{"compound": "Lu(OH)₂Cl", "space_group": "Pnma", "system": "300 K", "method": "r2SCAN+rVV10", "cubic forces at classical thermal displacements percent of harmonic": 17}
{"compound": "cristobalite-like GeSe₂", "space_group": "I4̄2d", "system": "300 K", "method": "r2SCAN+rVV10", "cubic forces at classical thermal displacements percent of harmonic": 17, "four phonon percent of heat carrying phonons scattering": 12, "tunnelling percent of conductivity": 2}
{"compound": "HgCd4Se5", "space_group": "R3m", "system": "at 300 K", "method": "r2SCAN+rVV10", "cubic forces at classical thermal displacements percent of harmonic": 25, "four phonon percent of heat carrying phonons scattering": 36, "tunnelling percent of conductivity": 8}
{"compound": "ε-VO(PO₄)", "space_group": "Cc", "system": "300 K", "method": "r²SCAN", "cubic forces at classical thermal displacements percent of harmonic": 13, "four phonon percent of heat carrying phonons scattering": 13, "tunnelling percent of conductivity": 7}